Calculated properties

1. Mo<sub>6</sub>Se<sub>7</sub> (R3), (10-11) surface plane: DFT (r2SCAN) (remark: on the first side of (10−11), with the saddle 0.43 eV below the gas) barrier to splitting gaseous NH3 in r2SCAN 0.00 eV